DFT results

formula	symmetry	method	remark	result
1T-PtSe2	P-3m1	HSE06+D3	-	unit cell volume 57.21 Å³; number of formula units Z 1
WV$_3$Ta$_2$	R$\bar{3}$m	PBEsol	-	unit cell volume (hexagonal axes) 274.0 Å³; number of formula units Z 3; volume per atom 15.22 Å³
fcc titanium	-	WC	-	unit cell volume 67.05 Å³; number of atoms in the cell 4; volume per atom 16.76 Å³
CoLaSi$_2$	Cmcm	r2SCAN	-	unit cell volume (16 atoms) 288.7 Å³; volume per atom 18.04 Å³
Ti3N4	C2/m	PBEsol	-	unit cell volume (14 atoms) 146.1 Å³; volume per atom 10.44 Å³
Fe4S3Te	P4mm	PBE+D3(BJ)	-	unit cell volume 132.9 Å³; number of formula units Z 1
delafossite silver indium oxide	R$\bar{3}$m	SevenNet-0 (machine-learned potential)	-	unit cell volume (hexagonal axes) 185.1 Å³; number of formula units Z 3; volume per atom 15.43 Å³
CaK$_2$H$_2$Br$_2$	P4/mmm	r2SCAN+D3(BJ)	-	unit cell volume 198.7 Å³; number of formula units Z 1
In$_2$Zn$_2$CdO$_6$	R3m	MACE-MPA-0 (machine-learned potential)	-	unit cell volume (hexagonal axes) 463.2 Å³; number of formula units Z 3
Ag$_2$YLa	Amm2	SevenNet-0 (machine-learned potential)	-	unit cell volume (8 atoms) 214.8 Å³; volume per atom 26.85 Å³
Ga$_2$NaKO$_4$	I$\bar{4}$	r2SCAN	-	unit cell volume 223.8 Å³; number of formula units Z 2
AlPdRuMn	F$\bar{4}$3m	HSE06	not the ground state	unit cell volume (16 atoms) 224.6 Å³; volume per atom 14.04 Å³